First-principles data

r2SCAN+rVV10 gives the pyrite-type PdAs2 (110)/tetragonal Bi2O2Te (103) interface (remark: this method failed a lab check: work of separation) a work of separation of 0.82 J/m².

r2SCAN+rVV10 predicts that ZnBa2S3 [Pnma] has a shear modulus of 28.4 GPa, a Young's modulus of 71.7 GPa, a Poisson ratio of 0.26, a density of 4.57 g/cm³, a hydrostatic bulk modulus of 49.7 GPa and a universal anisotropy index of 0.10. In the lab, ZnBa2S3 (Pnma) shows a density of 4.52 g/cm³ (orthorhombic, calculated from lattice parameters).

r2SCAN+rVV10 gives BeRb2Po2 [Ibam] a mean Bader charge (Rb) of 0.76 e, a mean Bader charge (Be) of 1.44 e and a mean Bader charge (Po) of -1.48 e.

r²SCAN predicts that Be8Zn2Li3B3O16 [Pc] has a magnetic moment of 0.00 μB per atom.

r2SCAN+rVV10 gives InScTe3 [R3m] a density of 5.83 g/cm³, an energy above competing phases of 71 meV/atom and a cohesive energy of 3.73 eV/atom.

r²SCAN gives Ir4Sc3 [I4/mmm] (no spin) a volume of 16.3 Å³ per atom.

r²SCAN gives PtRh4Co3 [R-3m] a density of 12.36 g/cm³, a cohesive energy of 5.20 eV/atom and a states at Fermi level of 1.051 per eV per atom.

r²SCAN predicts that Ba2Mg2Ga [C2/c] has an elastic constant (C11) of 40.6 GPa, an elastic constant (C12) of 15.1 GPa, an elastic constant (C13) of 14.0 GPa, an elastic constant (C22) of 38.1 GPa, an elastic constant (C23) of 15.1 GPa and an elastic constant (C33) of 40.7 GPa.